PdPtFe2 (space group #47)
functional: DFT (LDA)
cell volume (4 atoms): 51.64 Å³

VGa2O4 (space group #74)
functional: DFT-r2SCAN
cell volume (28 atoms): 291.5 Å³
volume per atom: 10.41 Å³

GaFeMnAs (space group #4)
functional: DFT-PBEsol
cell volume: 100.5 Å³
number of formula units Z: 2

Heusler MnNi2Sb (space group Fm-3m)
functional: rSCAN
cell volume: 218.2 Å³
number of formula units Z: 4
volume per atom: 13.64 Å³

VIr2Si3 (space group R3m)
functional: DFT-r2SCAN
cell volume (hexagonal axes, Z = 3): 277.7 Å³
volume per atom: 15.43 Å³

Al2Ga2P3Sb (space group #160)
functional: DFT-HSE06
cell volume (hexagonal axes): 539.1 Å³
number of formula units Z: 3

indium(III) antimonide (space group #136)
functional: PET-OMAD-S (machine-learned potential)
cell volume: 292.9 Å³
number of atoms in the cell: 8
volume per atom: 36.61 Å³

CoFeMn2 (space group #8)
functional: MACE-MPA-0 (machine-learned potential)
cell volume: 84.32 Å³
number of atoms in the cell: 8

RbCeOSe (space group Pmm2)
functional: DFT-PBEsol
cell volume (4 atoms): 121.9 Å³

MnLiCs2Br6 (space group #164)
functional: r²SCAN+U+rVV10
cell volume: 305.8 Å³
number of formula units Z: 1

molybdenum dioxide (space group #225)
functional: HISS
cell volume (12 atoms): 116.4 Å³

Pt2Mo (space group #227)
functional: PET-OMat-S (machine-learned potential)
cell volume: 390.4 Å³
number of formula units Z: 8